Simulation summary

Crystal, Space group, Functional, Result
GdMgGa, #189, r²SCAN, E above hull 0.0 meV/atom; E_coh per atom 3.39 eV/atom; density of states at the Fermi level 0.12 per eV per atom; unrenormalised electronic heat capacity coefficient 0.81 mJ/(mol K²); crystallographic density Dx 6.06 g cm⁻³
Ti₄Ir₂Pd₃, #12, r²SCAN, E above hull 75 meV/atom; E_coh per atom 5.73 eV/atom; density of states at the Fermi level 0.80 per eV per atom; unrenormalised electronic heat capacity coefficient 17.01 mJ/(mol K²); crystallographic density Dx 10.88 g cm⁻³; SOC-corrected formation energy -0.696 eV/atom
Sc₆OsZn₅, #65, r²SCAN, E above hull 0.0 meV/atom; E_coh per atom 3.76 eV/atom; density of states at the Fermi level 0.65 per eV per atom; unrenormalised electronic heat capacity coefficient 18.4 mJ/(mol K²); crystallographic density Dx 6.02 g cm⁻³; SOC-corrected formation energy -0.452 eV/atom
La₇Y₂, #189, r²SCAN, E above hull 36 meV/atom; E_coh per atom 3.94 eV/atom; density of states at the Fermi level 1.28 per eV per atom; unrenormalised electronic heat capacity coefficient 27.09 mJ/(mol K²); crystallographic density Dx 5.72 g cm⁻³
Sr₅Au₆, #65, r²SCAN, E above hull 2 meV/atom; E_coh per atom 3.50 eV/atom; density of states at the Fermi level 0.41 per eV per atom; unrenormalised electronic heat capacity coefficient 10.6 mJ/(mol K²); crystallographic density Dx 8.54 g cm⁻³; SOC-corrected formation energy -0.807 eV/atom
NiInZrTe₃, #11, r2SCAN+rVV10, E above hull 89 meV/atom; E_coh per atom 4.10 eV/atom; density of states at the Fermi level 0.43 per eV per atom; unrenormalised electronic heat capacity coefficient 6.12 mJ/(mol K²); crystallographic density Dx 6.60 g cm⁻³; SOC-corrected formation energy -0.589 eV/atom
Ba₂InGaN, #11, r2SCAN+rVV10, E above hull 46 meV/atom; E_coh per atom 3.63 eV/atom; density of states at the Fermi level 0.39 per eV per atom; unrenormalised electronic heat capacity coefficient 4.60 mJ/(mol K²); crystallographic density Dx 5.35 g cm⁻³
Nb2Co7, Fmmm, r²SCAN, E above hull 11 meV/atom; E_coh per atom 5.15 eV/atom; density of states at the Fermi level 1.00 per eV per atom; unrenormalised electronic heat capacity coefficient 21.15 mJ/(mol K²); crystallographic density Dx 9.03 g cm⁻³
Sc₄Rh₃Al₁₆, #123, r²SCAN, E above hull 40 meV/atom; E_coh per atom 4.56 eV/atom; density of states at the Fermi level 0.27 per eV per atom; unrenormalised electronic heat capacity coefficient 14.5 mJ/(mol K²); crystallographic density Dx 3.90 g cm⁻³
Ru₂PdZn₉, #123, r²SCAN, E above hull 25 meV/atom; E_coh per atom 2.71 eV/atom; density of states at the Fermi level 0.50 per eV per atom; unrenormalised electronic heat capacity coefficient 14.3 mJ/(mol K²); crystallographic density Dx 9.16 g cm⁻³
Sr₁₀Si₆F, #121, r²SCAN, E above hull 4 meV/atom; E_coh per atom 3.57 eV/atom; density of states at the Fermi level 0.40 per eV per atom; unrenormalised electronic heat capacity coefficient 16.1 mJ/(mol K²); crystallographic density Dx 3.45 g cm⁻³
Hf2TiNi3PdAs4, Pm, r²SCAN, E above hull 26 meV/atom; E_coh per atom 5.04 eV/atom; density of states at the Fermi level 0.16 per eV per atom; unrenormalised electronic heat capacity coefficient 4.1 mJ/(mol K²); crystallographic density Dx 9.34 g cm⁻³; SOC-corrected formation energy -0.774 eV/atom
Co₈Au, #139, r²SCAN, E above hull 91 meV/atom; E_coh per atom 4.49 eV/atom; density of states at the Fermi level 0.64 per eV per atom; unrenormalised electronic heat capacity coefficient 13.68 mJ/(mol K²); crystallographic density Dx 10.65 g cm⁻³; SOC-corrected formation energy 0.082 eV/atom
BaCr₃(BO₃)₄, #155, r2SCAN+U, E above hull 92 meV/atom; density of states at the Fermi level 0.41 per eV per atom; unrenormalised electronic heat capacity coefficient 19.2 mJ/(mol K²); crystallographic density Dx 4.30 g cm⁻³
CaYIn₆, #123, r²SCAN, E above hull 20 meV/atom; E_coh per atom 3.04 eV/atom; density of states at the Fermi level 0.49 per eV per atom; unrenormalised electronic heat capacity coefficient 9.36 mJ/(mol K²); crystallographic density Dx 6.79 g cm⁻³
CaPd3Si2, C2/m, r²SCAN, E above hull 25 meV/atom; E_coh per atom 4.74 eV/atom; density of states at the Fermi level 0.40 per eV per atom; unrenormalised electronic heat capacity coefficient 5.58 mJ/(mol K²); crystallographic density Dx 6.85 g cm⁻³
Mn₃SnGe₂, #191, r²SCAN, E above hull 82 meV/atom; E_coh per atom 3.52 eV/atom; density of states at the Fermi level 0.44 per eV per atom; unrenormalised electronic heat capacity coefficient 6.18 mJ/(mol K²); crystallographic density Dx 6.94 g cm⁻³; SOC-corrected formation energy -0.072 eV/atom
Zr₅In₂Ge₂, #64, r²SCAN, E above hull 86 meV/atom; E_coh per atom 5.16 eV/atom; density of states at the Fermi level 0.54 per eV per atom; unrenormalised electronic heat capacity coefficient 11.52 mJ/(mol K²); crystallographic density Dx 7.15 g cm⁻³
AuAs₃Te₄, #139, r2SCAN+rVV10, E above hull 99 meV/atom; E_coh per atom 2.81 eV/atom; density of states at the Fermi level 0.43 per eV per atom; unrenormalised electronic heat capacity coefficient 8.16 mJ/(mol K²); crystallographic density Dx 7.83 g cm⁻³; SOC-corrected formation energy 0.078 eV/atom
Ti₆IrPd, #139, r²SCAN, E above hull 55 meV/atom; E_coh per atom 5.34 eV/atom; density of states at the Fermi level 1.02 per eV per atom; unrenormalised electronic heat capacity coefficient 19.28 mJ/(mol K²); crystallographic density Dx 7.61 g cm⁻³; SOC-corrected formation energy -0.421 eV/atom
BaLaPd₄In₂, #187, r²SCAN, E above hull 14 meV/atom; E_coh per atom 4.16 eV/atom; density of states at the Fermi level 0.44 per eV per atom; unrenormalised electronic heat capacity coefficient 8.40 mJ/(mol K²); crystallographic density Dx 8.07 g cm⁻³
Nb₅W₄Fe, #123, r²SCAN, E above hull 47 meV/atom; E_coh per atom 6.88 eV/atom; density of states at the Fermi level 0.59 per eV per atom; unrenormalised electronic heat capacity coefficient 13.8 mJ/(mol K²); crystallographic density Dx 12.67 g cm⁻³; SOC-corrected formation energy 0.002 eV/atom
La2Co3Ge, R-3m, r²SCAN, E above hull 262 meV/atom; E_coh per atom 4.45 eV/atom; density of states at the Fermi level 0.60 per eV per atom; unrenormalised electronic heat capacity coefficient 8.52 mJ/(mol K²); crystallographic density Dx 7.88 g cm⁻³
Ca₅Au₂Ga₂, #64, r²SCAN, E above hull 61 meV/atom; E_coh per atom 3.14 eV/atom; density of states at the Fermi level 0.66 per eV per atom; unrenormalised electronic heat capacity coefficient 14.04 mJ/(mol K²); crystallographic density Dx 5.00 g cm⁻³; SOC-corrected formation energy -0.594 eV/atom
EuRu₂P₂, #139, r²SCAN, E above hull 0.0 meV/atom; E_coh per atom 5.38 eV/atom; density of states at the Fermi level 0.43 per eV per atom; unrenormalised electronic heat capacity coefficient 5.05 mJ/(mol K²); crystallographic density Dx 7.92 g cm⁻³
Ti₆VMn₂, #12, r²SCAN, E above hull 66 meV/atom; E_coh per atom 4.37 eV/atom; density of states at the Fermi level 0.99 per eV per atom; unrenormalised electronic heat capacity coefficient 20.97 mJ/(mol K²); crystallographic density Dx 5.22 g cm⁻³
AgSbTe, #12, r2SCAN+rVV10, E above hull 82 meV/atom; E_coh per atom 2.82 eV/atom; density of states at the Fermi level 0.33 per eV per atom; unrenormalised electronic heat capacity coefficient 2.34 mJ/(mol K²); crystallographic density Dx 7.43 g cm⁻³; SOC-corrected formation energy 0.009 eV/atom
Sc6Sb2Te3Se, C2/m, r²SCAN, E above hull 49 meV/atom; E_coh per atom 4.55 eV/atom; density of states at the Fermi level 0.48 per eV per atom; unrenormalised electronic heat capacity coefficient 13.7 mJ/(mol K²); crystallographic density Dx 5.47 g cm⁻³; SOC-corrected formation energy -1.329 eV/atom
Ge₂W₉O₂₇, #8, r2SCAN+U, E above hull 55 meV/atom; density of states at the Fermi level 0.12 per eV per atom; unrenormalised electronic heat capacity coefficient 10.6 mJ/(mol K²); crystallographic density Dx 6.75 g cm⁻³
Tl₃Bi₂MnSe₆, #12, r2SCAN+rVV10, E above hull 25 meV/atom; E_coh per atom 3.19 eV/atom; density of states at the Fermi level 0.31 per eV per atom; unrenormalised electronic heat capacity coefficient 8.9 mJ/(mol K²); crystallographic density Dx 7.92 g cm⁻³; SOC-corrected formation energy -0.460 eV/atom
Ag₂Au₃Sn₂, #12, r²SCAN, E above hull 88 meV/atom; E_coh per atom 3.23 eV/atom; density of states at the Fermi level 0.33 per eV per atom; unrenormalised electronic heat capacity coefficient 5.39 mJ/(mol K²); crystallographic density Dx 12.24 g cm⁻³; SOC-corrected formation energy -0.012 eV/atom
La₂AgGa₄Al₃, #115, r²SCAN, E above hull 30 meV/atom; E_coh per atom 3.82 eV/atom; density of states at the Fermi level 0.23 per eV per atom; unrenormalised electronic heat capacity coefficient 5.5 mJ/(mol K²); crystallographic density Dx 6.01 g cm⁻³